When Sr8AgIn2 (C2/m) is calculated with r2SCAN meta-GGA, the crystal binding energy relative to isolated atoms is 2.27 eV atom⁻¹ and the D_calc is 3.85 g/cc.
When RhLa2 (P-3m1, no. 164) is calculated with r2SCAN+rVV10, the crystal binding energy relative to isolated atoms is 5.28 eV atom⁻¹ and the D_calc is 6.40 g/cc.
When ScYLa2 (C2/m, no. 12) is calculated with r2SCAN meta-GGA, the crystal binding energy relative to isolated atoms is 3.94 eV atom⁻¹ and the D_calc is 5.28 g/cc.
We ran r2SCAN meta-GGA on WTi2CoN5 (P1, no. 1) and found that its crystal binding energy relative to isolated atoms is 6.06 eV atom⁻¹.
When Se2O (C2, no. 5) is calculated with AFQMC, the crystal binding energy relative to isolated atoms is 2.776 eV atom⁻¹.